Simulation summary

- CaBe2Sb2 in P-3m1: PET-MAD-S 1.6 (machine-learned potential) cell volume (Z = 1) 110.7 Å³, volume per atom 22.14 Å³
- C14 Al2Hf: PBEsol unit-cell volume (12 atoms) 203.2 Å³
- S4I in P2/c: r2SCAN+D4 conventional cell volume 615.6 Å³, number of atoms in the cell 20
- GePtO4 in P2/m, no. 10: r2SCAN unit cell volume (6 atoms) 60.63 Å³, volume per atom 10.11 Å³
- Mg2BaP2 in P-3m1, no. 164: r2SCAN cell volume 125.6 Å³, number of atoms in the cell 5, volume per atom 25.13 Å³
- ScKBr4 in P-1, no. 2: r2SCAN unit-cell volume 399.1 Å³, number of atoms in the cell 12
- Mg2Hg3O5 in Imm2: LDA unit cell volume 286.1 Å³, number of formula units Z 2
- perovskite calcium ruthenium trioxide: SevenNet-0 (machine-learned potential) unit-cell volume 235.0 Å³, number of atoms in the cell 20